Fr<sub>2</sub>Rh<sub>3</sub>O<sub>4</sub> (Fmmm, no. 69) by r2SCAN meta-GGA => interband ε<sub>2</sub> at 0.5 eV 24, interband ε<sub>2</sub> at 0.75 eV 4.8, interband ε<sub>2</sub> at 1 eV 1.6, interband ε<sub>2</sub> at 1.25 eV 0.52, interband ε<sub>2</sub> at 1.5 eV 4.1, interband ε<sub>2</sub> at 2 eV 1.9
Ca2WN3 (P-1), at 300 K by r2SCAN meta-GGA => lattice contribution to the thermal conductivity parallel to a 2.7 W/m-K, κ<sub>L</sub>,b 3.5 W/m-K, c-axis lattice thermal conductivity 3.0 W/m-K
Y<sub>5</sub>Pt<sub>3</sub> (P6<sub>3</sub>/mcm, no. 193) by r2SCAN meta-GGA => atomic volume 23.9 A^3/atom
Ba2CaSrTaNbO9 (P3m1) by r²SCAN+D3(BJ) => heat of formation -3.20 eV/atom
Mg4Te3Se (Pm-3m) by r2SCAN meta-GGA => density 4.65 g/cm³, energy above the lowest-energy combination of other phases 97 meV atom⁻¹, cohesive energy E<sub>c</sub> 3.09 eV/atom
LuAgPb (P-62m, no. 189) by r2SCAN meta-GGA => avg. Im ε<sub>inter</sub> for λ from 800 to 2500 nm 23
zinc-blende GaP (F-43m), Mg on Ga's site next to Mg on Ga's site by HSE06 hybrid DFT => (-/2-) double acceptor level above the valence band 0.37 eV, (-/2-) double acceptor level below the conduction band 1.87 eV
Os2Si3 (Pbcn), Ga on Si's site, site 8d at 0.13 0.4 0.4 by r²SCAN with HSE06 band edges => (0/-) acceptor level above the valence band 0.00 eV, (0/-) acceptor level below the conduction band 1.42 eV